r²SCAN gives orthorhombic Gd3Ir (Pnma) a unit cell volume of 449.0 Å³ and a number of atoms in the cell of 16.

PBE predicts that monoclinic In3Cu5O4 (C2/m) has a unit cell volume of 415.9 Å³, a number of formula units Z of 2 and a volume per atom of 17.33 Å³.

PBEsol gives CdSnSb2 (Pmn21) a conventional cell volume of 275.7 Å³ and a number of formula units Z of 2.

LDA predicts that tetragonal Hf2TiSiO8 (I-4m2) has a volume of the unit cell of 267.6 Å³ and a number of formula units Z of 2.

r²SCAN predicts that Ag8TeSe6 (Pmn21) has a unit cell volume of 698.7 Å³ and a number of atoms in the cell of 30.

Stillinger-Weber (force field) predicts that trigonal ordered Cd0.875Zn0.125S (P3m1) has a volume of the unit cell (16 atoms) of 385.9 Å³ and a volume per atom of 24.12 Å³.

r2SCAN+rVV10 gives rhombohedral KSnCl3 (R3c) a unit cell volume (hexagonal axes, Z = 6) of 917.4 Å³.

vdW-DF2 predicts that rhombohedral Ir4As4Te3Se (R3) has a cell volume V (hexagonal axes, 36 atoms) of 791.9 Å³ and a volume per atom of 22.00 Å³.